crystal, space group, method, result
Ru2NbSc, "Fm-3m, no. 225", r²SCAN, mean Bader charge (Sc) 1.54 e; mean Bader charge (Nb) 1.12 e; mean Bader charge (Ru) -1.33 e
Co4LuB4, "P4_2/nmc, no. 137", r²SCAN, mean Bader charge (Lu) 1.77 e; mean Bader charge (Co) -0.02 e; mean Bader charge (B) -0.42 e